{"formula": "monoclinic titanium niobium nitride (Ti4NbN4)", "sg": "Cm, No. 8", "xc": "r2SCAN with the coupling to phonons", "γ (r2SCAN, with SOC correction if any) [mJ/(mol K²)]": 12.53}
{"formula": "hexagonal niobium aluminum carbide (Nb4AlC3)", "sg": "P63/mmc, No. 194", "case": "positive charge carriers (holes)", "xc": "r2SCAN + SOC", "remark": "The undoped crystal's own electrons and holes change the coefficient by 10 μV/K or more up to 10²¹ per cm³ at 300 K, up to 10²¹ at 600 K and up to 10²¹ at 900 K, and the second set's often at heavier doping and lower temperature too. Those values, of which some even have their sign reversed, hang on the overlap, and on giving electrons and holes the same relaxation time. r2SCAN can close a real gap. HSE06 gives these bands no gap", "absolute Seebeck coefficient S(T = 300 K) at doping level N = 1e+18 cm⁻³ [uV/K]": -13, "absolute Seebeck coefficient S(T = 300 K) at doping level N = 1e+19 cm⁻³ [uV/K]": -13, "absolute Seebeck coefficient S(T = 300 K) at doping level N = 1e+20 cm⁻³ [uV/K]": -13, "absolute Seebeck coefficient S(T = 300 K) at doping level N = 1e+21 cm⁻³ [uV/K]": -14}
{"formula": "tetragonal Sr-Au-Ga-Al compound SrAu2GaAl", "sg": "P4/nmm, No. 129", "xc": "r2SCAN", "mean atoms-in-molecules (AIM) basin volume for Sr [Å3]": 18.8, "mean atoms-in-molecules (AIM) basin volume for Au [Å3]": 30.4, "mean atoms-in-molecules (AIM) basin volume for Ga [Å3]": 16.9, "mean atoms-in-molecules (AIM) basin volume for Al [Å3]": 10.1}
{"formula": "Mg2SiO4(100)/MgF2(100) heterointerface", "xc": "r2SCAN+rVV10 with HSE06 band edges", "band offset VBM(film) − VBM(substrate) [eV]": 2.33, "band offset CBM(film) − CBM(substrate) [eV]": -0.522}